Computed values

r²SCAN+rVV10 gives Rb2PtI6 (P4/mnc) a net magnetic moment of 0.00 μB per formula unit.
r²SCAN+rVV10 gives Sn₂OF₂ (#12) a net magnetic moment of 0.00 μB per formula unit.
r²SCAN+rVV10 gives Na3LaI3Br3 (R3) a net magnetic moment of 0.00 μB per formula unit.
DFT (PBE) gives Rb₄EuSi₂Se₆ (#5) a net magnetic moment of 7.00 μB per formula unit.
DFT (PBEsol) gives Ti3O (Fddd) a net magnetic moment of 0.00 μB per formula unit.
r2SCAN meta-GGA predicts that NaCaScO3 (C2) has a net magnetic moment of 0.00 μB per formula unit.
PBE+U predicts that intermetallic Mg₃Eu₄Ga₂Sn₃ (#194) (remark: another spin order may be lower) has a net magnetic moment of 29.44 μB per formula unit.
r²SCAN+U gives CoWCl₅ (cobalt tungsten chloride) (#67) a net magnetic moment of 0.00 μB per formula unit.